{"formula": "LaS2", "sg": "Pnma", "case": "La vacancy, in the growth that favours it most", "xc": "r2SCAN with HSE06 band edges", "remark": "further charges may be stable", "formation energy with Fermi level in mid gap [eV]": 1.84}
{"formula": "MoCuZn₂", "sg": "P4/mmm, tetragonal", "xc": "r2SCAN", "density [g/cm³]": 8.936, "mean distance to the nearest neighbour [Å]": 2.604, "lattice constant a [Å]": 2.632, "lattice constant c [Å]": 7.784, "mean distance from the Mo site to its 12 nearest neighbours [Å]": 2.741}